crystal & space group & case & method & remark & result \\
\hline
GaZn$_{2}$Sc$_{2}$ & C2/m, #12 & - & r²SCAN & - & gallium electric field gradient (V$_{zz}$) 5.89 ×10²¹ V/m²; asymmetry parameter η of the Ga EFG tensor 0.06; magnitude of C$_{Q}$(Ga) 24.3 MHz; frequency of the uppermost Ga NQR line 12.2 MHz \\
Co12Pt17 & I-43m & - & r²SCAN & - & ΔH$_{f}$ -0.08 eV/atom \\
Pu$_{2}$Te$_{4}$O$_{11}$Cl$_{2}$ & P$\bar{1}$, #2 & - & r²SCAN & - & Te–O nearest-neighbor distance 1.84 Å; Pu–O nearest-neighbor distance 2.15 Å; Te–Cl nearest-neighbor distance 2.79 Å \\
TlLa$_{3}$C & Pm$\bar{3}$m, #221 & $\mathrm{V_{C}}$ (q = 0), 35-atom cell & GGA-PBEsol & - & density of states N(E) averaged over approximately E$_{F}$ ± 0.4 eV 0.743 states/eV per atom \\
LiNbOsSn & F-43m & - & rev-vdW-DF2 & - & V/N 16.2 Å3/atom \\
MoZr$_{2}$HfC$_{4}$ & P$\bar{1}$, #2 & $\mathrm{Ge_{C}}$ (next to 2 Hf, 1 Mo and 3 Zr), 1 in 16 & TM & - & density of states N(E) averaged over approximately E$_{F}$ ± 0.4 eV 0.344 states/eV per atom \\
InMnYS$_{3}$ & Pnma, #62 & - & r²SCAN+rVV10 shifted to the HSE06 gap & - & long-wavelength index of refraction 2.61; ε$_{∞}$ 6.81; real refractive index (589 nm) 2.89; optical anisotropy Δn in the long-wavelength limit 0.025; Δn(589 nm) 0.027; E$_{onset}$ (direct absorption, α = 1/μm) 2.56 eV \\
AlSrB$_{3}$O$_{7}$ & Cmme, #67 & - & r²SCAN & - & calculated minimum direct band gap 6.20 eV \\
Ga$_{2}$Zn$_{9}$Y$_{3}$ & Immm, #71 & - & r²SCAN & - & CIELAB lightness L* 81; a* (CIELAB colour) 0.00; CIE 1976 b* coordinate 3; C*$_{ab}$ 3 \\
Mn$_{3}$Mg$_{2}$O$_{7}$ & P$\bar{1}$, #2 & - & r²SCAN & - & bulk modulus B 141 GPa \\
Pb$_{4}$SSe$_{2}$Te & Imma, #74 & Imma order with 46% unlike pairs & GFN1-xTB (tight binding) & - & ΔE vs. P2/m order 0.000 meV per atom \\
EuB$_{2}$F$_{8}$ & C2/m, #12 & - & r²SCAN & - & magnetization 0.64 T \\
PuLiSe$_{2}$ & R$\bar{3}$m, #166 & - & r²SCAN & - & magnetization 0.59 T \\
MnNaCs$_{2}$F$_{6}$ & C2/m, #12 & (11$\bar{1}$) surface, top layer Cs, then F & r²SCAN+U & - & change in distance of the outermost Cs atoms from the slab midplane on relaxation -0.23 Å \\
Ga$_{3}$CuP$_{2}$Se$_{2}$ & P$\bar{4}$m2, #115 & at 600 K & r²SCAN & - & cubic anharmonic force as a percentage of the harmonic force at classical thermal displacements 25; percent of heat-carrying phonon scattering due to four-phonon processes 22; Wigner coherence term as a percentage of total κ$_{L}$ 3 \\
SnScCo$_{2}$O$_{6}$ & R3, #146 & (11$\bar{2}$0) surface, top layer 2 O, then O, from the bulk band edges & r²SCAN+U & - & conduction band minimum below the vacuum level 4.52 eV \\
InRuY$_{4}$ & F$\bar{4}$3m, #216 & - & r²SCAN & - & ruthenium electric field gradient (V$_{zz}$) 6.74 ×10²¹ V/m²; asymmetry parameter η of the Ru EFG tensor 0.00; magnitude of C$_{Q}$(Ru) 74.9 MHz; frequency of the uppermost Ru NQR line 22.5 MHz; indium electric field gradient (V$_{zz}$) 9.67 ×10²¹ V/m²; asymmetry parameter η of the In EFG tensor 0.00 \\
AgGaSe$_{2}$ (103)/4H SiC (10$\bar{1}$0) interface & - & - & r²SCAN+rVV10 & - & interfacial work of separation 2.06 J/m2; shortest film–substrate distance 2.00 Å \\
Pt$_{2}$CoCr & P4/mmm, #123 & - & r²SCAN & - & unscreened Drude plasma frequency ħω_p 4.75 eV; solar absorptivity of the opaque material 36 %; daylight transmittance of a 10 nm film 12 %; average interband contribution to Im(ε) in the 800–2500 nm range 38 \\
ordered CdS$_{0.2}$Se$_{0.8}$ & R3m, #160 & - & SevenNet-l3i5+D3(BJ) (machine-learned potential) & - & lowest zone-center optical phonon frequency (negative if imaginary) 22.37 1/cm \\
Cu$_{4}$MgSb$_{2}$ & P4$_{2}$/mnm, #136 & - & HSE & - & calculated energy band gap 0.00 eV \\
GaCuRhMg$_{3}$Y$_{3}$ & P$\bar{6}$, #174 & - & r²SCAN & - & spectral width of the hyperbolic regime 0.00 eV; average interband contribution to Im(ε) in the 800–2500 nm range 41 \\
YPSe$_{4}$ & P$\bar{1}$, #2 & - & r²SCAN+rVV10 & - & exfoliation energy (E$_{exf}$) 15.2 meV/Å²; energy cost per atom of exfoliating a layer 58 meV per atom; ionisation energy I of the free-standing layer 6.29 eV; χ (monolayer) 4.48 eV \\
Sn$_{4}$PdCa & P2$_{1}$/m, #11 & - & r²SCAN & - & reflectivity for light of wavelength 450 nm 66 %; reflectivity for light of wavelength 550 nm 69 %; reflectivity for light of wavelength 633 nm 71 %; reflectivity for light of wavelength 650 nm 72 % \\
InNi$_{2}$Sr & P6$_{3}$/mmc, #194 & - & r²SCAN & - & Ni–In nearest-neighbor distance 2.55 Å; Sr–Ni nearest-neighbor distance 2.89 Å \\
V3C2H & R-3m & (0001) surface & GGA-PBEsol & - & surface energy σ 2.16 J/m2 \\
Sr3Nb5O15 & P4/mbm & - & r²SCAN & - & V/N 13.3 Å3/atom \\
NaAs$_{4}$O$_{6}$Br & Pnma, #62 & - & HSE & - & calculated minimum direct band gap 4.42 eV; calculated band gap in the presence of spin-orbit coupling 4.30 eV \\
C54-TiSi$_{2}$ & - & at 300 K & r²SCAN & - & median mean free path Λ of thermal energy carriers 37 nm; median phonon group velocity (heat-carrying modes) 4.0 km s⁻¹; median lifetime of heat-carrying phonons 9.7 ps \\
Y$_{3}$Ge$_{2}$Si$_{2}$ & C2/m, #12 & - & r²SCAN & - & elastic modulus c$_{11}$ 184 GPa; elastic modulus c$_{12}$ 47.0 GPa; elastic modulus c$_{13}$ 40.1 GPa; elastic modulus c$_{22}$ 138 GPa; elastic modulus c$_{23}$ 65.8 GPa; elastic modulus c$_{33}$ 169 GPa \\
Cu$_{2}$TaTi & P$\bar{6}$m2, #187 & - & TM & doubtful: the cell isn't fully relaxed & V/N 14.6 Å3/atom \\
SiGe3O8 & P-4 & - & GGA-PBEsol & - & V/N 15.7 Å3/atom \\